r²SCAN+rVV10 shifted to the HSE06 gap gives C14H20CoN10O8 (P-1, no. 2) a static index of refraction (electronic only) of 1.66, an optical permittivity ε_opt of 2.76, a n(589 nm) of 1.68, an optical birefringence (λ → ∞) of 0.296, a Δn at 589 nm of 0.316 and a constringence of 47.
r²SCAN shifted to the HSE06 gap predicts that zinc plutonium oxide (ZnPuO4) (Pnc2, no. 30) has a static index of refraction (electronic only) of 2.32, an optical permittivity ε_opt of 5.38, a n(589 nm) of 2.50, an optical birefringence (λ → ∞) of 0.029, a Δn at 589 nm of 0.104 and a photon energy at which the direct absorption coefficient reaches 1 μm⁻¹ of 2.66 eV.
r²SCAN+rVV10 shifted to the HSE06 gap gives lead telluride (PbTe2) (Pnnm, no. 58) a static index of refraction (electronic only) of 3.78, an optical permittivity ε_opt of 14.3, a n(589 nm) of 3.71, an optical birefringence (λ → ∞) of 0.996, a Δn at 589 nm of 1.024 and a photon energy at which the direct absorption coefficient reaches 1 μm⁻¹ of 0.92 eV.
r²SCAN+rVV10 shifted to the HSE06 gap predicts that cerium silver bromide (CeAg2Br8) (C2/m, no. 12) has a static index of refraction (electronic only) of 2.10, an optical permittivity ε_opt of 4.40, a n(589 nm) of 2.41, an optical birefringence (λ → ∞) of 0.366, a Δn at 589 nm of 0.628 and a photon energy at which the direct absorption coefficient reaches 1 μm⁻¹ of 2.18 eV.
r²SCAN+rVV10 shifted to the HSE06 gap gives C12H15F3N4O2Sn (P-1) a static index of refraction (electronic only) of 1.67, an optical permittivity ε_opt of 2.79, a n(589 nm) of 1.70, an optical birefringence (λ → ∞) of 0.152, a Δn at 589 nm of 0.165 and a constringence of 38.
r²SCAN shifted to the HSE06 gap gives rubidium gold hydride (Rb2AuH3) (C2/c, no. 15) a static index of refraction (electronic only) of 1.92, an optical permittivity ε_opt of 3.68, a n(589 nm) of 2.10, an optical birefringence (λ → ∞) of 0.194, a Δn at 589 nm of 0.361 and a photon energy at which the direct absorption coefficient reaches 1 μm⁻¹ of 1.99 eV.
r²SCAN+U+rVV10 shifted to the HSE06 gap gives lithium manganese indium bromide (LiMnInBr4) (P21/m, no. 11) a static index of refraction (electronic only) of 1.99, an optical permittivity ε_opt of 3.96, a n(589 nm) of 2.06, an optical birefringence (λ → ∞) of 0.081, a Δn at 589 nm of 0.095 and a constringence of 18.
r²SCAN+rVV10 shifted to the HSE06 gap predicts that bismuth indium selenide (Bi3InSe6) (P21/m, no. 11) has a static index of refraction (electronic only) of 3.53, an optical permittivity ε_opt of 12.4, a n(589 nm) of 4.48, an optical birefringence (λ → ∞) of 0.204, a Δn at 589 nm of 0.412 and a photon energy at which the direct absorption coefficient reaches 1 μm⁻¹ of 1.58 eV.
r²SCAN+rVV10 shifted to the HSE06 gap predicts that sodium lithium calcium chloride (Na2LiCaCl5) (Cmc21, no. 36) has a static index of refraction (electronic only) of 1.64, an optical permittivity ε_opt of 2.68, a n(589 nm) of 1.66, an optical birefringence (λ → ∞) of 0.011, a Δn at 589 nm of 0.012 and a constringence of 46.
r²SCAN shifted to the HSE06 gap gives AuSbF6 (P-1, no. 2) a static index of refraction (electronic only) of 1.56, an optical permittivity ε_opt of 2.43, a n(589 nm) of 1.58, an optical birefringence (λ → ∞) of 0.044, a Δn at 589 nm of 0.060 and a constringence of 27.
r²SCAN shifted to the HSE06 gap predicts that the Zr-Pd-Ga-Bi compound Zr2Pd2GaBi (I-42d, no. 122) has a static index of refraction (electronic only) of 4.47, an optical permittivity ε_opt of 20.0, a n(589 nm) of 5.33, an optical birefringence (λ → ∞) of 0.023, a Δn at 589 nm of 0.574 and a photon energy at which the direct absorption coefficient reaches 1 μm⁻¹ of 1.00 eV.
r²SCAN+rVV10 shifted to the HSE06 gap gives BaTe3S6 (Cmc21, no. 36) a static index of refraction (electronic only) of 3.32, an optical permittivity ε_opt of 11.0, a n(589 nm) of 4.12, an optical birefringence (λ → ∞) of 0.689, a Δn at 589 nm of 1.174 and a photon energy at which the direct absorption coefficient reaches 1 μm⁻¹ of 1.46 eV.
r²SCAN shifted to the HSE06 gap+SOC gives MgAtBr (C2/m, no. 12) a static index of refraction (electronic only) of 2.08, an optical permittivity ε_opt of 4.34, a n(589 nm) of 2.17, an optical birefringence (λ → ∞) of 0.058, a Δn at 589 nm of 0.080 and a constringence of 15.
r²SCAN shifted to the HSE06 gap gives Lu3Mg2CrS8 (R-3m) a static index of refraction (electronic only) of 2.34, an optical permittivity ε_opt of 5.46, a n(589 nm) of 2.48, an optical birefringence (λ → ∞) of 0.018, a Δn at 589 nm of 0.030 and a photon energy at which the direct absorption coefficient reaches 1 μm⁻¹ of 2.77 eV.
r²SCAN+U shifted to the HSE06 gap gives orthorhombic YMnO3 (Pnma, no. 62) a static index of refraction (electronic only) of 2.23, an optical permittivity ε_opt of 4.97, a n(589 nm) of 2.38, an optical birefringence (λ → ∞) of 0.128, a Δn at 589 nm of 0.214 and a photon energy at which the direct absorption coefficient reaches 1 μm⁻¹ of 2.68 eV. In experiments on YMnO3 (hexagonal, P63cm), the refractive index is 4 (far infrared, 15 to 50 cm-1, far-infrared transmission).
r²SCAN+rVV10 shifted to the HSE06 gap gives Rb3As2Br6Cl3 (P-3m1, no. 164) a static index of refraction (electronic only) of 2.17, an optical permittivity ε_opt of 4.69, a n(589 nm) of 2.36, an optical birefringence (λ → ∞) of 0.024, a Δn at 589 nm of 0.018 and a photon energy at which the direct absorption coefficient reaches 1 μm⁻¹ of 2.67 eV.
r²SCAN shifted to the HSE06 gap gives AgGeBO4 (I-4) a static index of refraction (electronic only) of 1.77, an optical permittivity ε_opt of 3.12, a n(589 nm) of 1.79, an optical birefringence (λ → ∞) of 0.022, a Δn at 589 nm of 0.024 and a constringence of 48.
r²SCAN+rVV10 shifted to the HSE06 gap predicts that rubidium protactinium iodide (Rb2PaI6) (Fm-3m, no. 225) has a static index of refraction (electronic only) of 1.86, an optical permittivity ε_opt of 3.45, a n(589 nm) of 1.90, a constringence of 27, a photon energy at which the direct absorption coefficient reaches 1 μm⁻¹ of 4.19 eV and a calculated excess of the optical onset over the energy gap of 0.98 eV.
r²SCAN+rVV10 shifted to the HSE06 gap predicts that Sm(NH2SO3)3·2H2O (P-1, no. 2) has a static index of refraction (electronic only) of 1.61, an optical permittivity ε_opt of 2.58, a n(589 nm) of 1.62, an optical birefringence (λ → ∞) of 0.027, a Δn at 589 nm of 0.027 and a constringence of 77.
r²SCAN+rVV10 shifted to the HSE06 gap gives Ba6Te3Se2S (C2/m, no. 12) a static index of refraction (electronic only) of 2.27, an optical permittivity ε_opt of 5.13, a n(589 nm) of 2.44, an optical birefringence (λ → ∞) of 0.007, a Δn at 589 nm of 0.002 and a photon energy at which the direct absorption coefficient reaches 1 μm⁻¹ of 2.70 eV.
r²SCAN+rVV10 shifted to the HSE06 gap gives CeNI (P4/nmm, no. 129) a static index of refraction (electronic only) of 2.73, an optical permittivity ε_opt of 7.46, a n(589 nm) of 3.28, an optical birefringence (λ → ∞) of 0.225, a Δn at 589 nm of 0.412 and a photon energy at which the direct absorption coefficient reaches 1 μm⁻¹ of 2.24 eV.
r²SCAN+U shifted to the HSE06 gap predicts that actinium cobalt rhodium oxide (AcCoRhO6) (P312, no. 149) has a static index of refraction (electronic only) of 3.23, an optical permittivity ε_opt of 10.4, a n(589 nm) of 1.25, an optical birefringence (λ → ∞) of 0.338, a Δn at 589 nm of 0.525 and a photon energy at which the direct absorption coefficient reaches 1 μm⁻¹ of 1.10 eV.
r²SCAN shifted to the HSE06 gap gives strontium silver tin sulfide (SrAg2SnS4) (I222, no. 23) a static index of refraction (electronic only) of 2.46, an optical permittivity ε_opt of 6.07, a n(589 nm) of 2.67, an optical birefringence (λ → ∞) of 0.187, a Δn at 589 nm of 0.262 and a photon energy at which the direct absorption coefficient reaches 1 μm⁻¹ of 2.52 eV.
r²SCAN+rVV10 shifted to the HSE06 gap predicts that C18H13ClN2O (P-1, no. 2) has a static index of refraction (electronic only) of 2.00, an optical permittivity ε_opt of 3.99, a n(589 nm) of 2.43, an optical birefringence (λ → ∞) of 0.731, a Δn at 589 nm of 1.511 and a photon energy at which the direct absorption coefficient reaches 1 μm⁻¹ of 2.14 eV.